According to r²SCAN+rVV10, AsRbSr (P4/nmm, tetragonal) has a mean atoms-in-molecules (AIM) basin volume for Rb of 35.0 Å^3, a mean atoms-in-molecules (AIM) basin volume for Sr of 22.4 Å^3 and a mean atoms-in-molecules (AIM) basin volume for As of 58.6 Å^3. According to r2SCAN, Zr2NiPt (Amm2) has a bare Drude plasma energy of 3.78 eV, a lowest principal unscreened plasma frequency of 3.36 eV, a lowest volume plasmon energy E$_{p}$ of 14.37 eV, a fraction of incident sunlight absorbed by an opaque specimen of 42 %, a light transmittance τ$_{v}$ of a 10 nm layer of 24 % and a width of the energy range where the principal components of Re ε differ in sign of 0.00 eV. At the r2SCAN level, CoH$_{8}$Mg$_{2}$Sr (P-3m1, trigonal) shows a V$_{zz}$(Sr) of -0.52 ×10²¹ V/m², a (V$_{xx}$ − V$_{yy}$)/V$_{zz}$ at the Sr site of 0.00, a magnitude of the Sr quadrupole coupling constant of 3.81 MHz, a max. NQR freq. (Sr) of 0.636 MHz, a V$_{zz}$(Mg) of -0.89 ×10²¹ V/m² and a (V$_{xx}$ − V$_{yy}$)/V$_{zz}$ at the Mg site of 0.00. At the MACE-MPA-0 (machine-learned potential) level, Be$_{4}$CsSb$_{3}$ (P4/mmm, tetragonal) shows a B$_{0}$ of 39 GPa. According to DD-RSH-CAM, tellurium-site nitrogen (N$_{\mathrm{Te}}$) in Cu$_{2}$HfSeTe$_{2}$ (C2/m, monoclinic) (site 4i at 0.42 0 0.63) has a transition level ε(0/−) measured from the VBM of 0.02 eV and a transition level ε(0/−) measured down from the CBM of 0.97 eV. At the r²SCAN+U level, Ac$_{2}$FeMnO$_{6}$ (Cmmm, orthorhombic) shows a hole effective mass along b of 0.36 m0, a hole effective mass along the c axis of 0.93 m0 and a hole effective mass along the a axis of 25 m0. According to r2SCAN, ordered MgHfSb$_{0.5}$As$_{0.5}$ (Cmcm, orthorhombic) (+1% biaxial strain in the (001) plane, other dimensions held) has a density of electronic states g(E) within roughly 0.4 eV on either side of the Fermi level of 0.405 states/eV per atom, a strain-induced change in total energy of 2.832 meV atom⁻¹ and an avg. in-plane stress (+ = tension) of 2.042 GPa. At the r2SCAN level, Ba$_{3}$Hf$_{2}$O$_{9}$Pb (P-3m1, trigonal) shows a non-SOC r2SCAN band gap of 3.45 eV. At the HSE06 level, MoS$_{4}$Se$_{2}$W$_{2}$ (P-6m2, hexagonal) shows an electronic contribution to the dielectric constant of 10.6, an index of refraction (n) of 3.25, a birefringence magnitude of 1.448, an optical reflectivity at photon energies below E$_{g}$ of 0.280 and an electronic dipole polarizability of 31.9 Å³ per formula unit. At the r2SCAN level, Cu$_{3}$Y (Cmcm, orthorhombic) shows a shear modulus of 34 GPa and an elastic modulus (E) of 92 GPa. At the r2SCAN level, CuMg$_{4}$Ni (P4/mcc, tetragonal) shows a reflectivity (450 nm) of 71 %, a reflectivity (550 nm) of 70 %, a reflectivity (633 nm) of 72 % and a reflectivity (650 nm) of 72 %. At the LAK level, Ag$_{2}$MnO$_{6}$W (R3, rhombohedral) shows a hole conductivity effective mass (directional harmonic mean) of 1.911 m0 and a maximum spin magnetic moment on a single atom of 2.913 μB. At the PBEsol+D3 level, ordered In$_{0.5}$Al$_{0.5}$N (P-4m2, tetragonal) (at 6 GPa) shows a volume per atom of 12.3 Å3/atom. According to r²SCAN+rVV10, matlockite-type calcium bromide fluoride has an occupation n_4p per Br atom of 5.7, a normalized first moment of the occupied Br 4p projected density of states about the VBM of -0.97 eV, an occupation n_2p per F atom of 5.8 and a normalized first moment of the occupied F 2p projected density of states about the VBM of -3.89 eV. At the PBEsol level, CaMgTe$_{5}$Zn$_{3}$ (Imm2, orthorhombic) shows a lowest zone-center optical phonon frequency (negative if imaginary) of 13.18 cm⁻¹, a direction-averaged optical dielectric constant of 7.233 and a polarization-averaged long-wavelength refractive index of 2.689. At the HSE06 + spin-orbit coupling level, holes in AsS$_{2}$Te (P1, triclinic) shows a maximum power factor per unit relaxation time (PF/τ) at room temperature of 17 ×10¹⁰ W/(m K² s), a maximum power factor per unit relaxation time (PF/τ) at 600 K of 30 ×10¹⁰ W/(m K² s) and a maximum power factor per unit relaxation time (PF/τ) at 900 K of 34 ×10¹⁰ W/(m K² s). According to r2SCAN, Co3Ga7 (Im-3m) has an occupation n_3d per Co atom of 8.0, an occupied Co 3d band center relative to the Fermi level of -1.72 eV, an occupation n_4s per Ga atom of 1.1, an occupied Ga 4s band center relative to the Fermi level of -6.09 eV, an occupation n_4p per Ga atom of 2.0 and an occupied Ga 4p band center relative to the Fermi level of -3.77 eV. According to r²SCAN+rVV10 shifted to the HSE06 gap, AgTeTl (Pnma, orthorhombic) has a calculated blueshift of the absorption onset from the bandgap of 0.23 eV, an E$_{onset}$ (direct absorption, α = 10/μm) of 1.71 eV, a 589 nm absorption coefficient due to k-conserving transitions of 34 per μm and a theoretical maximum power conversion efficiency of a 0.5 μm thick solar cell from direct absorption of 26.4 %. According to r2SCAN, Ga$_{8}$RhSc$_{2}$ (P4/mmm, tetragonal) has a shortest Rh–Ga distance of 2.50 angstrom, a NN Ga–Ga separation of 2.79 angstrom and a shortest Sc–Ga distance of 2.87 angstrom. At the r2SCAN level, Sc8Se3S4 (C2/m) shows an imaginary part of the interband dielectric function at 0.5 eV of 63, an imaginary part of the interband dielectric function at 0.75 eV of 38, an imaginary part of the interband dielectric function at 1 eV of 34, an imaginary part of the interband dielectric function at 1.25 eV of 24, an imaginary part of the interband dielectric function at 1.5 eV of 15 and an imaginary part of the interband dielectric function at 2 eV of 8.2. According to r²SCAN+rVV10, melt-quenched amorphous (Ta$_{2}$O$_{5}$)$_{0.514}$(Al$_{2}$O$_{3}$)$_{0.234}$(La$_{2}$O$_{3}$)$_{0.121}$(SiO$_{2}$)$_{0.131}$ (remark: a learned potential made the glass) has a harmonic vibrational heat capacity per unit mass at 100 K of 0.144 J/(g K), a harmonic vibrational heat capacity per unit mass at 150 K of 0.214 J/(g K), a harmonic vibrational heat capacity per unit mass at 200 K of 0.269 J/(g K), a harmonic vibrational heat capacity per unit mass at 250 K of 0.312 J/(g K), a harmonic vibrational heat capacity per unit mass at room temperature of 0.345 J/(g K) and a harmonic vibrational heat capacity per unit mass at 400 K of 0.390 J/(g K). At the r2SCAN level, AgHfSc$_{4}$ (P4/mmm, tetragonal) shows an average Bader charge of Sc of 0.78 e, an average Bader charge of Hf of -1.50 e and an average Bader charge of Ag of -1.62 e. According to r2SCAN, Ag$_{4}$Ge$_{3}$InSr$_{2}$ (P-4m2, tetragonal) has an occupation n_4d per Ag atom of 9.8, an occupied Ag 4d band center relative to the Fermi level of -5.13 eV, an occupation n_5s per In atom of 1.4, an occupied In 5s band center relative to the Fermi level of -5.43 eV, an occupation n_5p per In atom of 2.3 and an occupied In 5p band center relative to the Fermi level of -2.84 eV. At the r²SCAN+rVV10 shifted to the HSE06 gap level, AgScTe2 (P-4m2) shows a real part of the refractive index at 589 nm with the electric field perpendicular to c of 3.20 and a refractive index for 589 nm light polarised parallel to the c-axis of 2.91.